crystal & space group & functional & result \\
\hline
AuSn2 & R-3m & r²SCAN & field gradient Vzz (Sn) -8.39 ×10²¹ V/m²; field gradient's asymmetry (Sn) 0.00 \\
WFe4Al3 & P4/mmm & r²SCAN & field gradient Vzz (W) 9.37 ×10²¹ V/m²; field gradient's asymmetry (W) 0.00 \\
Ca3Pd9GeB2 & P-3m1 & r²SCAN & field gradient Vzz (Ge) -12.8 ×10²¹ V/m²; field gradient's asymmetry (Ge) 0.00; quadrupole coupling size (Ge) 60.7 MHz; highest NQR line (Ge) 10.1 MHz; field gradient Vzz (B) -0.17 ×10²¹ V/m²; field gradient's asymmetry (B) 0.00 \\
AcCrO4Cl & C2/m & r²SCAN & field gradient Vzz (Cr) 3.11 ×10²¹ V/m²; field gradient's asymmetry (Cr) 0.25; quadrupole coupling size (Cr) 11.3 MHz; highest NQR line (Cr) 5.70 MHz; field gradient Vzz (Ac) -2.58 ×10²¹ V/m²; field gradient's asymmetry (Ac) 0.23 \\
Hf5TaFe4 & P4/mmm & r²SCAN & field gradient Vzz (Ta) 5.56 ×10²¹ V/m²; field gradient's asymmetry (Ta) 0.00; quadrupole coupling size (Ta) 427 MHz; highest NQR line (Ta) 91.4 MHz \\
Re3Fe2 & P4_132 & r²SCAN & field gradient Vzz (Re) 19.3 ×10²¹ V/m²; field gradient's asymmetry (Re) 0.36; quadrupole coupling size (Re) 903 MHz; highest NQR line (Re) 264 MHz; field gradient Vzz (Fe) 1.10 ×10²¹ V/m²; field gradient's asymmetry (Fe) 0.00 \\
BaSrCuGa & R3m & r2SCAN+rVV10 & field gradient Vzz (Ba) -5.08 ×10²¹ V/m²; field gradient's asymmetry (Ba) 0.00; quadrupole coupling size (Ba) 29.0 MHz; highest NQR line (Ba) 14.5 MHz; field gradient Vzz (Sr) 1.19 ×10²¹ V/m²; field gradient's asymmetry (Sr) 0.00 \\
C7H9Cl4Hg2NO & P-1 & r2SCAN+rVV10 & field gradient Vzz (N) -3.04 ×10²¹ V/m²; quadrupole coupling size (N) 1.50 MHz; highest NQR line (N) 1.23 MHz; field gradient Vzz (O) -16.0 ×10²¹ V/m²; field gradient's asymmetry (O) 0.96 \\
RbNa2VS4 & I-42m & r2SCAN+rVV10 & field gradient Vzz (S) 2.06 ×10²¹ V/m²; field gradient's asymmetry (S) 0.28; quadrupole coupling size (S) 3.46 MHz; highest NQR line (S) 1.75 MHz \\
Li3Mg2RuO6 & C2/m & r²SCAN & field gradient Vzz (Mg) 0.31 ×10²¹ V/m²; field gradient's asymmetry (Mg) 0.26; quadrupole coupling size (Mg) 1.52 MHz; highest NQR line (Mg) 0.449 MHz; field gradient Vzz (Ru) 0.73 ×10²¹ V/m²; field gradient's asymmetry (Ru) 0.75 \\
YSc12Zr5 & C2/m & r²SCAN & field gradient Vzz (Y) 1.51 ×10²¹ V/m²; field gradient's asymmetry (Y) 0.00 \\
ScTaIr2Sb2 & Pmn2_1 & r²SCAN & field gradient Vzz (Sc) 1.18 ×10²¹ V/m²; field gradient's asymmetry (Sc) 0.25; quadrupole coupling size (Sc) 6.27 MHz; highest NQR line (Sc) 1.34 MHz; field gradient Vzz (Ta) 2.78 ×10²¹ V/m²; field gradient's asymmetry (Ta) 0.79 \\
V6GaSi & Pm-3 & r²SCAN & field gradient Vzz (V) 3.17 ×10²¹ V/m²; field gradient's asymmetry (V) 0.25; quadrupole coupling size (V) 3.98 MHz; highest NQR line (V) 0.849 MHz; field gradient Vzz (Ga) 0.00 ×10²¹ V/m²; field gradient Vzz (Si) 0.00 ×10²¹ V/m² \\
Ag6ClF7 & R3 & r²SCAN & field gradient Vzz (Cl) -6.00 ×10²¹ V/m²; field gradient's asymmetry (Cl) 0.00; quadrupole coupling size (Cl) 11.9 MHz; highest NQR line (Cl) 5.93 MHz \\
CaYRh4 & F-43m & r²SCAN & field gradient Vzz (Ca) 0.00 ×10²¹ V/m²; field gradient Vzz (Y) 0.00 ×10²¹ V/m²; field gradient Vzz (Rh) -3.24 ×10²¹ V/m²; field gradient's asymmetry (Rh) 0.00 \\
Sr2AcNbO6 & P2_1/c & r²SCAN & field gradient Vzz (Sr) -6.12 ×10²¹ V/m²; field gradient's asymmetry (Sr) 0.57; quadrupole coupling size (Sr) 45.2 MHz; highest NQR line (Sr) 7.33 MHz; field gradient Vzz (Ac) -17.6 ×10²¹ V/m²; field gradient's asymmetry (Ac) 0.99 \\